Calculated properties

* Nb2Cr4Ge3C3 in C2/c: r2SCAN resistivity–mean free path product along the worst axis 33.4 ×10⁻¹⁶ Ω m²
* double perovskite Sr2AlNbO6, Co(i) center: r2SCAN, against HSE06's band edges donor ionization energy 0.84 eV, min(E_T − E_V, E_C − E_T) for the deepest defect level 2.01 eV
* LaYO3 (100) [Pnma] deposited on LiAlSi (110) [F-43m]: r2SCAN+rVV10 with HSE06 band edges ΔE_v (LaYO3 relative to LiAlSi) -3.74 eV, ΔE_c (LaYO3 relative to LiAlSi) 2.15 eV
* Rb2NaFeO4 in C2: r2SCAN+U effective mass of holes along c* 2.1 m₀, effective hole mass parallel to b 10 m₀
* NbRuRhGa in I-4m2: r2SCAN ε_2^inter(3 eV) 33, ε_2^inter(5 eV) 12
* Cs2NaRhF6 in Fm-3m, ε_biax = +4.5% in the (001) plane, all other strains zero: r2SCAN lowest zone-centre optic mode frequency (negative when imaginary) 64.91 cm^-1, ε_∞ (isotropic average) 2.374, directionally averaged long-wavelength refractive index 1.541, refractive index difference n_e − n_o -0.003
* orthorhombic WP2, Au(W) center, 12.5% Au substitution: PBEsol (remark: doubtful: the average over energy may be far from the value at the Fermi level itself, and can even change the other way) electronic DOS in a window of about ±0.4 eV centered on the Fermi energy 0.277 states/eV per atom
* Cs2KRbSeS in I212121: PET-MAD-S 1.6+D3(BJ) (machine-learned potential) cell volume per atom 42.4 A^3/atom